Computed values

C4H6N2S2Ge [Pmmn] by rVV10 => volume per atom 13.0 Å³ per atom
CuMoV2 [Fm-3m] by PET-OMat-S (machine-learned potential) => bulk modulus 174 GPa
AlCu2Sc8 [C2/m] by r²SCAN => magnetization M 0.00 μB/atom
WC-type SeZr [P-6m2], neutral H interstitial (H_i), 54-atom cell, Se-rich growth conditions by GGA-PBEsol => formation energy E_f -0.34 eV
CoIr6Ru [P4/mmm] by PBEsol+DMFT => largest long-lived d-shell local moment in the paramagnetic state 0.422 μ_B, largest instantaneous d-shell magnetic moment 1.555 μ_B, mass enhancement factor 1.185
BaMnSe3Yb [Cmcm] by HSE => theoretical E_g^dir 1.22 eV
GaScZn11 [C2/m] by r²SCAN => scandium electric field gradient (V_zz) 0.70 ×10²¹ V/m², scandium electric field gradient (EFG) asymmetry parameter 0.31, Sc NQCC (absolute value) 3.71 MHz, highest zero-field quadrupole resonance frequency of the Sc nuclei 0.788 MHz, gallium electric field gradient (V_zz) -1.65 ×10²¹ V/m², gallium electric field gradient (EFG) asymmetry parameter 0.16
As2CaZn2 [P-3m1], As interstitial (As_i) by HSE (remark: further charges may be stable) => charge-state transition level (+2/+1) referenced to the VBM 0.06 eV, charge-state transition level (+2/+1) under the CBM 1.22 eV, charge-state transition level (+1/-1) referenced to the VBM 0.28 eV, charge-state transition level (+1/-1) under the CBM 1.00 eV
Co5CuP [P4/mmm] by optPBE-vdW => density of states N(E) averaged over approximately E_F ± 0.2 eV 1.442 states/eV per atom, spin polarization around the Fermi energy -71.89 %, largest local spin magnetic moment μ_spin 1.701 μ_B
AgBaS3Tb [C2/m] by r²SCAN+rVV10 => nearest-neighbour Ag–S distance 2.57 Å, nearest-neighbour Tb–S distance 2.75 Å, nearest-neighbour Ba–S distance 3.07 Å
CeGe4Ni9 [I4/mcm] by r²SCAN => magnetization M 0.00 μB/atom
FeNb3O24P6 [R3] by r²SCAN+U => mean atoms-in-molecules (AIM) charge on Fe 2.14 e, mean atoms-in-molecules (AIM) charge on Nb 3.04 e, mean atoms-in-molecules (AIM) charge on P 3.92 e, mean atoms-in-molecules (AIM) charge on O -1.45 e